Mn6O7F5 (Cm) / r2SCAN+U and HSE06 / maximum thickness-shear electromechanical coupling coefficient k²: 0.9 % / largest effective e_31 of a substrate-clamped film: 0.18 C/m² / largest energy harvesting figure of merit e_31,f²/ε: 0.34 GPa
delta-gallium selenide (P63mc), two-dimensional crystal, 3 layers / LDA / surface EA: 4.1 eV [expt.: GaSe (phase not stated): surface electron affinity 3.35 eV]
NaCoCl3 (sodium cobalt chloride) (C2/c) / r2SCAN+U+rVV10 / V/N: 25 Å3/atom
Na2S2O7 (P-1), at 300 K / r2SCAN / frequency at 50% cumulative lattice thermal conductivity for 100 nm grains: 64 1/cm / frequency at 90% cumulative lattice thermal conductivity for 100 nm grains: 577 1/cm
Sc2MgC (P63/mmc) / r2SCAN / real part of the dielectric function at 633 nm: -0.02 / imaginary part of the dielectric function at 633 nm: 10
SrMn3O6 (strontium manganese oxide) (Cc) / r2SCAN+U / elastic constant C11: 276 GPa / elastic constant C12: 42.7 GPa / elastic constant C13: 84.6 GPa / elastic constant C22: 114 GPa / elastic constant C23: 82.0 GPa / elastic constant C33: 205 GPa
B1 gallium nitride / HSE06 / unit cell dimension a: 4.209 Å
MgCdO2 (R-3m) / r2SCAN / hole polaron coupling constant α: 3.4 / Fröhlich coupling constant α_e: 1.2
Zr2PtCo3Ge4 (zirconium platinum cobalt germanide) (P-4m2) / PBEsol / calculated band gap E_g: 0.0 eV
beryllium oxide (P63mc), migration of the Ti interstitial, wurtzite, net charge +4 / HSE06 (remark: In r2SCAN another form that isn't compact lies up to 0.1 eV below the one that the barrier counts from) / (0 0 1) in-plane migration barrier: 2.05 eV
Rb2CuCrSe4 (rubidium copper chromium selenide) (Fddd) / r2SCAN+rVV10 / Cu atomic magnetic moment μ(Cu): -0.13 μB / Cr atomic magnetic moment μ(Cr): 1.54 μB / Se atomic magnetic moment μ(Se): -0.08 μB
intermetallic PdAl2 (Pnma), point defect Cd_Al (10-fold site), 1 in 16 / HSE06 / substitution energy: 0.4 eV
Zr2O(AsO4)2 (C2/m) / HSE06 / κ_lat (a axis, 300 K, HSE06 BTE): 4.02 W/mK / lattice thermal conductivity along the b axis at room temperature from the Boltzmann transport equation with HSE06: 6.90 W/mK / BTE-predicted c-direction phonon thermal conductivity κ_ph at room temperature in HSE06: 3.28 W/mK / κ-weighted median phonon MFP (HSE06, BTE, 300 K): 36.8 nm / κ_L,avg (300 K, isotopically pure, BTE, HSE06): 5.00 W/mK / four-phonon scattering rate normalized to the total rate for heat-carrying phonons at room temperature (BTE at the HSE06 level): 14.9 %
In in place of Ge at the interface of NiGe(212) on Ge(001), 1.55×10¹⁴ per cm² / HSE06 (remark: an idealized interface; the same calculation in r2SCAN failed its lab check) / Φ_Bn: 0.65 eV / valence-band Schottky barrier: 0.09 eV
intermetallic Pd4AgAu5 (P4/mmm) / r2SCAN / V/N: 17 Å3/atom
Ti5Ru4In (P4/mmm) / r2SCAN / ρ × λ (worst axis): 144 ×10⁻¹⁶ Ω m²